Simulation summary

We ran MACE-MPA-0 (machine-learned potential) on Hf3O5 (C2/c) and found that its cell volume is 408.3 Å³ and its number of atoms in the cell is 32.
When ordered Na0.25Li0.75F (Pm-3m) is calculated with PET-OMat-S+D3(BJ) (machine-learned potential), the cell volume V is 74.91 Å³ and the number of atoms in the cell is 8.